Calculated properties

| crystal | symmetry | system | functional | remark | result |
|---|---|---|---|---|---|
| Magnéli phase O11Ti6 | - | - | hybrid DFT (HSE06) | - | computed band gap 1.1 eV |
| orthorhombic Ca2MgPd2 | Immm | - | DFT (r2SCAN) | - | plasma frequency 5.00 eV; rms Fermi velocity 7.26 ×10⁵ m/s; resistivity times mean free path 15.0 ×10⁻¹⁶ Ω m²; lowest plasma frequency 4.55 eV; highest plasma frequency 5.26 eV; resistivity times mean free path along best axis 13.7 ×10⁻¹⁶ Ω m² |
| PbSe3 | P21/m | holes | r2SCAN+SOC | The undoped crystal's own electrons and holes change the coefficient by 10 μV/K or more up to 10¹⁸ per cm³ at 300 K, up to 10¹⁹ at 600 K and up to 10²⁰ at 900 K, and the second set's often at heavier doping and lower temperature too. Those values hang on the gap, and on giving electrons and holes the same relaxation time. r2SCAN usually makes a gap too narrow. HSE06 gives these bands a gap of 0.39 eV | Seebeck coefficient at 900 K (doping 1e+18 per cm³) 98 μV/K; Seebeck coefficient at 900 K (doping 1e+19 per cm³) 134 μV/K; Seebeck coefficient at 900 K (doping 1e+20 per cm³) 242 μV/K; Seebeck coefficient at 900 K (doping 1e+21 per cm³) 107 μV/K |
| La2MgGa7 | P-4m2 | - | DFT (r2SCAN) | - | superconducting temperature at other mu star (0.10) 5.0 K; superconducting temperature at other mu star (0.16) 2.7 K |
| Na2ThF6 | P321 | - | DFT (r2SCAN) | - | largest shear thickness coupling k2 3.3 %; largest clamped film e31f 0.35 C/m²; largest harvesting figure 2.1 GPa |
| tetragonal Fe2GaSi | P4/mmm | As substituting for Si (As_Si), 1 in 8 | PBEsol+DMFT | - | largest lasting moment of a d shell in the paramagnet 0.231 μB; largest instantaneous moment of a d shell 1.646 μB |
| monoclinic C13H12N4O | P2_1 | - | r2SCAN+rVV10 | - | volume 9 Å³ per atom |
| orthorhombic BFMg2O3 | Pnma | O vacancy (V_O), site 4c at 0.03 0.25 0.86 | r2SCAN with HSE06 band edges | further charges may be stable | zero phonon line (hole capture at charge 0) 3.40 eV; relaxation energy (hole capture at charge 0) 1.74 eV; mean phonon energy (hole capture at charge 0) 89 meV; lower bound on the Huang Rhys factor (hole capture at charge 0) 19.4; classical barrier to nonradiative capture (hole capture at charge 0) 0.40 eV; emission peak if radiative (hole capture at charge 0) 1.67 eV |